Calculated properties

beta-cobalt was studied in DFT-PBE, where its unit-cell volume equals 44.03 Å³ and its number of atoms in the cell equals 4. Yb$_2$ScTaO$_6$ (space group P2$_1$/c) was studied in DFT-r2SCAN, where its unit-cell volume (20 atoms) equals 243.4 Å³ and its volume per atom equals 12.17 Å³. Within r2SCAN+rVV10, RbIrS$_2$ (space group R$\bar{3}$m) is found to have a unit-cell volume (hexagonal axes) of 250.3 Å³ and a number of atoms in the cell of 12. Within DFT-r2SCAN, Pb$_2$TiSnO$_6$ (space group P4/mmm) is found to have a unit-cell volume (10 atoms) of 129.3 Å³ and a volume per atom of 12.93 Å³. Within optB86b-vdW, Ta2NbS6 (space group P-31m) is found to have a unit-cell volume (9 atoms) of 172.4 Å³. BeMg3Te2S2 (space group Cm) was studied in DFT-r2SCAN, where its unit-cell volume (16 atoms) equals 403.0 Å³. Within DFT-r2SCAN, Zr$_2$TaRe$_3$ (space group R$\bar{3}$m) is found to have a unit-cell volume (hexagonal axes) of 324.7 Å³, a number of atoms in the cell of 18 and a volume per atom of 18.04 Å³. Within r2SCAN+rVV10, Ba$_4$PdTeI$_2$ (space group P2/m) is found to have a unit-cell volume of 334.6 Å³ and a number of formula units Z of 1. Rb6Au4BrCl (space group I4/mmm) was studied in MACE-MPA-0 (machine-learned potential), where its unit-cell volume equals 851.4 Å³ and its number of formula units Z equals 2. Nb$_6$RhSb (space group Pm$\bar{3}$) was studied in DFT-PBE, where its unit-cell volume (8 atoms) equals 143.3 Å³. RbLi2Au3Bi2 (space group No. 166) was studied in DFT-r2SCAN, where its unit-cell volume (hexagonal axes) equals 665.5 Å³ and its number of atoms in the cell equals 24. Within DFT-r2SCAN, CsNbBAsO$_6$ (space group Pna2$_1$) is found to have a unit-cell volume (40 atoms) of 625.6 Å³ and a volume per atom of 15.64 Å³. Within DFT-PBEsol, CaZrNi$_4$Ge$_4$ (space group C2/m) is found to have a unit-cell volume of 304.0 Å³ and a number of atoms in the cell of 20. chalcopyrite-type ZGP was studied in PET-OMat-S (machine-learned potential), where its unit-cell volume equals 327.6 Å³ and its number of atoms in the cell equals 16. dihafnium nitride (Hf$_2$N) (space group P4$_2$/mnm) was studied in PET-MAD-S 1.6 (machine-learned potential), where its unit-cell volume (Z = 2) equals 91.62 Å³ and its volume per atom equals 15.27 Å³. Within DFT-PBEsol, Cd$_4$Ge$_4$As$_3$P$_5$ (space group Cm) is found to have a unit-cell volume of 760.6 Å³ and a number of formula units Z of 2. Within DFT-PBEsol, Ag2Mn2AsSb (space group P4mm) is found to have a unit-cell volume of 105.1 Å³ and a number of formula units Z of 1. Within PET-OMat-S (machine-learned potential), MgScHf (space group P4/nmm) is found to have a unit-cell volume of 138.1 Å³ and a number of formula units Z of 2. Tl2NiGeO5 (space group P1) was studied in r2SCAN+U, where its unit-cell volume equals 395.6 Å³ and its number of formula units Z equals 3. rock-salt calcium selenide (space group Fm$\bar{3}$m) was studied in PET-OMAD-S (machine-learned potential), where its unit-cell volume equals 202.0 Å³ and its number of formula units Z equals 4. Within DFT-r2SCAN, Ni20Ga3B6 (space group Fm-3m) is found to have a unit-cell volume of 1125 Å³ and a number of atoms in the cell of 116. Within DFT-PBEsol, PbGe$_3$O$_8$ (space group P2) is found to have a unit-cell volume (Z = 1) of 123.6 Å³. barium hexagallate (BaGa$_{12}$O$_{19}$) (space group P6$_3$mc) was studied in DFT-r2SCAN, where its unit-cell volume equals 672.0 Å³ and its number of atoms in the cell equals 64. Within optB88-vdW, ZrTaNb$_2$ (space group Fm$\bar{3}$m) is found to have a unit-cell volume (Z = 4) of 304.5 Å³.